Computed values

AlCr₂Te₆Tl₂ in C2/m
functional: r2SCAN+rVV10
magnetic moment on the aluminum atom: 0.06 μB
magnetic moment on the chromium atom: 3.13 μB

Mn2IrBr8 in C2/m
functional: r2SCAN+U+rVV10
magnetic moment on the manganese atom: 4.46 μB
magnetic moment on the iridium atom: -0.36 μB

LaCrSnO6 in P-31c
functional: r2SCAN+U
magnetic moment on the chromium atom: 1.04 μB
magnetic moment on the oxygen atom: -0.04 μB

ordered VMnCoGe₀.₅Si₀.₅ in P-4m2
functional: r2SCAN meta-GGA
magnetic moment on the manganese atom: -0.82 μB
magnetic moment on the cobalt atom: 1.14 μB

BiH₃Pu₃ in Pm-3n
functional: r2SCAN meta-GGA
magnetic moment on the plutonium atom: 4.55 μB
magnetic moment on the bismuth atom: -0.17 μB
magnetic moment on the hydrogen atom: 0.04 μB

K₃Mn₂O₈ in R-3m
functional: r2SCAN meta-GGA
magnetic moment on the manganese atom: 0.42 μB

double perovskite CoFeLa₂O₆ in R-3
functional: r2SCAN+U
magnetic moment on the cobalt atom: 0.23 μB
magnetic moment on the iron atom: 3.91 μB
magnetic moment on the oxygen atom: 0.08 μB

AgCuO₄Sb in Imma
functional: r2SCAN meta-GGA
magnetic moment on the copper atom: 0.64 μB